Calculated properties

PBEsol predicts that orthorhombic LiK2AsO4 (P2_12_12_1) has a G-modulus of 12 GPa and a Young's modulus E of 31 GPa.
r2SCAN predicts that Dy2Ni2Sn (P4/mbm) has a G-modulus of 38.1 GPa, a Young's modulus E of 101 GPa, a ν of 0.32, a density of 9.58 g/cm³, a bulk modulus of elasticity of 94.7 GPa and a universal elastic anisotropy index of 0.43.
r2SCAN gives Ca5Ge2N6 (C2/c) a G-modulus of 43 GPa and a Young's modulus E of 112 GPa.
r2SCAN gives tetragonal Ga4Co5V (P4/mmm) a G-modulus of 88.5 GPa, a Young's modulus E of 229 GPa, a ν of 0.29, a density of 8.81 g/cm³, a bulk modulus of elasticity of 185 GPa and a universal elastic anisotropy index of 0.84.
r2SCAN predicts that Ca2AgZn2 (C2/c) has a G-modulus of 14.7 GPa, a Young's modulus E of 39.7 GPa, a ν of 0.35, a density of 4.60 g/cm³, a bulk modulus of elasticity of 43.3 GPa and a universal elastic anisotropy index of 1.8.
r2SCAN gives rhombohedral NbCuO3 (R-3c) a G-modulus of 60.5 GPa, a Young's modulus E of 167 GPa, a ν of 0.38, a density of 6.16 g/cm³, a bulk modulus of elasticity of 227 GPa and a universal elastic anisotropy index of 3.0.
r2SCAN+rVV10 gives monoclinic AuKS (C2/m) a G-modulus of 6 GPa and a Young's modulus E of 16 GPa.
r2SCAN+rVV10 gives Be5ZnAs2Se3 (C2221) a G-modulus of 53 GPa and a Young's modulus E of 130 GPa.
r2SCAN predicts that Fe2GeP (P21/c) has a G-modulus of 98.5 GPa, a Young's modulus E of 241 GPa, a ν of 0.22, a density of 7.17 g/cm³, a bulk modulus of elasticity of 144 GPa and a universal elastic anisotropy index of 0.21.
r2SCAN gives Zr2Cu3Al (P63/mmc) a G-modulus of 67.0 GPa, a Young's modulus E of 171 GPa, a ν of 0.28, a density of 7.06 g/cm³, a bulk modulus of elasticity of 128 GPa and a universal elastic anisotropy index of 0.04.
r2SCAN+rVV10 predicts that Y7CoI12 (R-3) has a G-modulus of 14.5 GPa, a Young's modulus E of 35.6 GPa, a ν of 0.23, a density of 5.04 g/cm³, a bulk modulus of elasticity of 21.6 GPa and a universal elastic anisotropy index of 0.20.
r2SCAN predicts that orthorhombic MoLaN3 (Pna2_1) has a G-modulus of 48 GPa and a Young's modulus E of 124 GPa.
r2SCAN gives hexagonal Ti3InN2 (P6_3/mmc) a G-modulus of 119 GPa and a Young's modulus E of 293 GPa.
r2SCAN gives tetragonal Al6AgLa (P4/mmm) a G-modulus of 38.4 GPa, a Young's modulus E of 99.0 GPa, a ν of 0.29, a density of 4.17 g/cm³, a bulk modulus of elasticity of 76.6 GPa and a universal elastic anisotropy index of 0.24.
r2SCAN gives orthorhombic GaY2Si3 (Imm2) a G-modulus of 39.7 GPa, a Young's modulus E of 104 GPa, a ν of 0.31, a density of 4.71 g/cm³, a bulk modulus of elasticity of 87.6 GPa and a universal elastic anisotropy index of 0.28.
r2SCAN gives trigonal AuPtPdBa6 (P-31c) a G-modulus of 9.6 GPa, a Young's modulus E of 24.9 GPa, a ν of 0.30, a density of 5.35 g/cm³, a bulk modulus of elasticity of 20.4 GPa and a universal elastic anisotropy index of 0.00.